Calculated properties

compound, symmetry, system, experimental value, method, remark, result
monoclinic Sr2Cu2PuS5, "C2/m, monoclinic", -, -, r2SCAN meta-GGA, -, energy above hull 0.0 meV/atom; cohesive energy 4.60 eV/atom; density 5.41 g/cm³; formation energy with spin-orbit coupling -1.667 eV/atom
monoclinic CaMnB2O5, "P21/c, monoclinic", -, -, r²SCAN+U, -, density 3.34 g/cm³; energy above competing phases -1 meV/atom
tetragonal ScHfIr2, "I4/mmm, tetragonal", -, -, r2SCAN meta-GGA, -, formation energy -1.06 eV/atom
UPS, P4/nmm, "Sb substituting for S, 12.5% Sb", -, HSEsol, -, net spin moment of the cell 16.6 μB; largest spin moment on one atom 1.900 μB
monoclinic Li2ScIrO6, "P21/c, monoclinic", -, -, r2SCAN meta-GGA, -, net magnetic moment 0.00 μB/atom
triclinic C18H12O14Y2, "P-1, triclinic", -, -, r²SCAN+rVV10, -, elastic constant (C44) 9.7 GPa; elastic constant (C55) 14.1 GPa; elastic constant (C66) 21.9 GPa; elastic constant (C14) 5.9 GPa; elastic constant (C15) -6.7 GPa; elastic constant (C16) -13.9 GPa
hexagonal sodium peroxide, "P-62m, hexagonal", -, formation enthalpy -504.6 kJ/mol (298 K), "PET-OMat (a learned potential that was trained on PBE), at its own relaxed structure and not DFT's", -, formation energy -1.08 eV/atom
YSn, Pnma, -, -, r2SCAN meta-GGA, -, volume 27.5 Å³/atom
(110) cubic Sr3LaP3 surface, "P213, cubic", terminated by P over Sr2P, -, r²SCAN+rVV10, -, outer atoms move out from slab middle (P) -0.23 Å
orthorhombic ordered Mg0.5Cd0.5Se0.5S0.5, "Pmm2, orthorhombic", under biaxial strain of -1.5% in the (001) plane, -, r2SCAN meta-GGA, -, "energy relative to the unstrained cell 4.193 meV/atom; mean in-plane stress, positive in tension -2.234 GPa"
"GaAs1−xPx (x = 0.75)/GaAs1−xPx (x = 0.375) interface, coherently strained to (001)-oriented AlAs", -, -, -, HSE06+SOC, -, electron barrier from the first layer into the second 0.0488 eV; hole barrier from the first layer into the second -0.0897 eV; calculated first layer's gap 1.61 eV; calculated second layer's gap 1.57 eV
I-42d CuGaSe2(110) on F-43m GaP(110), -, -, -, r²SCAN+rVV10 with dielectric-dependent hybrid r²SCAN band edges, -, valence offset (film less substrate) 0.29 eV
orthorhombic BaGdCuTe3, "Cmcm, orthorhombic", -, -, r²SCAN+rVV10, -, quadrupole coupling size (Gd) 54.2 MHz; highest NQR line (Gd) 27.8 MHz; field gradient Vzz (Cu) -0.67 ×10²¹ V/m²; field gradient's asymmetry (Cu) 0.65; quadrupole coupling size (Cu) 3.59 MHz; highest NQR line (Cu) 1.92 MHz
rhombohedral HgBiAs, "R3m, rhombohedral", -, -, r²SCAN+rVV10, -, interband ε2 (3 eV) 22; interband ε2 (5 eV) 5.5
monoclinic RbTi2Br9, "P2/c, monoclinic", "Br-site vacancy, 4g site at (0.29, 0.4, 0.45)", -, r²SCAN+rVV10 with HSE06 band edges, further charges may be stable, transition level above valence band (+1/0) 1.67 eV; transition level below conduction band (+1/0) 1.03 eV
rhombohedral Sr2CuO2Br, "R-3m, rhombohedral", at a temperature of 600 K, -, r2SCAN meta-GGA, -, lattice thermal conductivity within one 100 nm grain (a) 2.1 W/(m K); lattice thermal conductivity within one 100 nm grain (b) 2.1 W/(m K); lattice thermal conductivity within one 100 nm grain (c) 1.9 W/(m K)
monoclinic Sr4CdPbP2As2, "Pm, monoclinic", -, -, r2SCAN meta-GGA, -, volume 30.3 Å³/atom
tetragonal GdURu2, "P4/mmm, tetragonal", -, -, r2SCAN meta-GGA, -, plasma frequency 3.46 eV; rms Fermi velocity 3.89 ×10⁵ m/s; resistivity times mean free path 18.3 ×10⁻¹⁶ Ω m²; lowest plasma frequency 2.80 eV; highest plasma frequency 3.75 eV; resistivity times mean free path along best axis 16.2 ×10⁻¹⁶ Ω m²
monoclinic LiNpSn2Br8, "P2/m, monoclinic", -, -, r²SCAN+U, -, net magnetic moment 0.33 μB/atom
monoclinic KVP2O7, "P21/c, monoclinic", -, -, r²SCAN+U, -, site moments (V) 1.53 μB
Cs2Zr(AsO4)2, P-3, -, -, r2SCAN meta-GGA, -, r2SCAN gap without the coupling 4.99 eV
tetragonal Zr2MoPd, "P4/mmm, tetragonal", -, -, r2SCAN meta-GGA, -, quadrupole coupling size (Mo) 4.39 MHz; highest NQR line (Mo) 1.32 MHz; field gradient Vzz (Pd) 7.62 ×10²¹ V/m²; field gradient's asymmetry (Pd) 0.00; quadrupole coupling size (Pd) 122 MHz; highest NQR line (Pd) 36.5 MHz
Fr3AgF6, C2/m, -, -, r2SCAN meta-GGA, -, "electrons per atom (filled shells, Ag 4d) 8.9; band centre from the valence band top (filled shells, Ag 4d) -3.41 eV; electrons per atom (filled shells, F 2p) 5.7; band centre from the valence band top (filled shells, F 2p) -2.12 eV"
rhombohedral Ag2Cu7, "R-3, rhombohedral", "Pt-for-Cu substitution (next to 6 Ag and 6 Cu), sublattice concentration 1/28", -, HSE12s, -, density of states within about 0.4 eV of the Fermi level 0.228 states/eV per atom